Computed values

compound & space group & case & method & result \\
\hline
Sc3MgRu2 & P4/mmm & - & r²SCAN & ωp 4.7 eV; Fermi-surface rms of the electron group velocity 0.54 ×10⁶ m/s; ħω_ln 18 meV; root-mean-square phonon energy ħω_2 weighted by electron–phonon coupling 22 meV; λ⟨ω²⟩ 120 meV²; phonon energy ħω where cumulative λ(ω) reaches λ/2 21 meV \\
La3AuS6 & P-1 & -1.2% biaxial strain in the (001) plane & PBEsol & strain-induced change in total energy 2.173 meV per atom; average in-plane stress (σxx + σyy)/2 (tensile > 0) -1.173 GPa \\
Ba2Au3Al & Pmm2, orthorhombic & - & r²SCAN & ⟨q_Bader⟩(Ba) 1.31 e; ⟨q_Bader⟩(Au) -1.21 e; ⟨q_Bader⟩(Al) 1.02 e \\
C14H18BrNOS & P2_1, monoclinic & - & r²SCAN+rVV10 & EFG tensor eigenvalue Vzz for O -12.4 ×10²¹ V/m²; electric field gradient asymmetry η at the oxygen nucleus 0.59; modulus of the oxygen nuclear quadrupole coupling e²Qq/h 7.68 MHz; highest-frequency O NQR line 2.17 MHz; EFG tensor eigenvalue Vzz for N -7.75 ×10²¹ V/m²; electric field gradient asymmetry η at the nitrogen nucleus 0.28 \\